Crystal & Space group & measured & Functional & Remark & Result \\
\hline
Se3 Sr1 & P$\bar{4}$2$_1$m & - & r2SCAN+rVV10 & - & ΔE$_{hull}$ 32 meV atom⁻¹; crystal binding energy relative to isolated atoms 3.67 eV atom⁻¹; ρ$_{calc}$ 5.26 g/cm^3 \\
K3 Pa2 Pu1 Te6 & C2/m & - & r2SCAN+rVV10 & - & ΔE$_{hull}$ 10 meV atom⁻¹; crystal binding energy relative to isolated atoms 4.19 eV atom⁻¹; ρ$_{calc}$ 6.12 g/cm^3; ΔH$_f$ (incl. SOC) -1.240 eV atom⁻¹ \\
kröhnkite-type Na$_2$Mn(SO$_4$)$_2$·2H$_2$O & - & density 2.741 g/cm³ (directly measured density) & r2SCAN+U & - & ΔE$_{hull}$ 0.0 meV atom⁻¹; ρ$_{calc}$ 2.77 g/cm^3 \\
O12 Pm6 Re1 & R$\bar{3}$ & - & r2SCAN & 4f levels left out & ΔE$_{hull}$ 8 meV atom⁻¹; ρ$_{calc}$ 7.36 g/cm^3; total magnetic moment μ$_{tot}$ excluding 4f electrons 1 μB per formula unit; ΔH$_f$ (incl. SOC) -3.313 eV atom⁻¹ \\